DFT results

Formula; Symmetry; Method; Remark; Result
Hf6CuTe2; P-62m, #189; PBEsol; -; "cell volume 181.3 Å³; number of formula units Z 1; volume per atom 20.14 Å³"
Co2VS3; P2_1/m, #11; r2SCAN+rVV10; -; "unit cell volume 203.0 Å³; number of atoms in the cell 12"
BaCaAuO2Cl; P2/m; r2SCAN+D3(BJ); -; "cell volume 264.2 Å³; number of atoms in the cell 12; volume per atom 22.02 Å³"
K2HgSiSSe3; Cm, #8; r²SCAN; -; "volume of the conventional unit cell 456.2 Å³; number of formula units Z 2"
NbRh2Zn; I4/mmm, #139; PBEsol; -; "volume of the conventional unit cell 114.5 Å³; number of atoms in the cell 8; volume per atom 14.31 Å³"
Co4CuAgAl2; Cmmm, #65; MACE-MPA-0 (machine-learned potential); -; volume of the conventional unit cell (16 atoms) 200.4 Å³
CdCoTe2; R3m, #160; PET-OMat-S (machine-learned potential); not the ground state; "volume of the conventional unit cell (hexagonal axes) 368.9 Å³; number of formula units Z 3"
Cu2In2Se3S; C2; r²SCAN; -; "unit cell volume 378.9 Å³; number of atoms in the cell 16"
In2AlP2Sb; P-3m1, #164; PET-MAD-S 1.6 (machine-learned potential); -; "volume of the unit cell (Z = 1) 128.4 Å³; volume per atom 21.40 Å³"
NiCu7; Fm-3m, #225; PET-OMat-S (machine-learned potential); -; unit cell volume (32 atoms) 372.0 Å³
Zr4CAs4; I4/mmm; PBEsol; -; unit cell volume (18 atoms) 464.0 Å³
Al2Ga2TeSe2S; Pm, #6; LDA; -; "unit cell volume 198.1 Å³; number of formula units Z 1; volume per atom 24.76 Å³"
Ra4SnBi; I4mm, #107; r²SCAN; -; "conventional cell volume (12 atoms) 601.4 Å³; volume per atom 50.12 Å³"
Mg2IrO4; Cmmm, #65; r²SCAN; -; cell volume (Z = 2) 155.0 Å³
Ca3Ga; Fm-3m, #225; LDA; -; unit cell volume (16 atoms) 440.5 Å³
ZrIrLiAl; F-43m; HSE06; -; "conventional cell volume 247.7 Å³; number of atoms in the cell 16; volume per atom 15.48 Å³"